Computed values

At the HSE level, RbRuAsO6 (P312, #149) shows a theoretical band-gap energy of 1.75 eV. At the HSE level, CePmCl5 (P2_1/m, #11) (remark: 4f levels left out) shows a theoretical band-gap energy of 1.00 eV. According to r²SCAN, MnCo5Ga2 (I4/mmm) (-1% biaxial strain in the (110) plane) has a theoretical band-gap energy of 0.00 eV. At the HSE level, Na3Ti2VSe6 (C2/m, #12) shows a theoretical band-gap energy of 0.87 eV.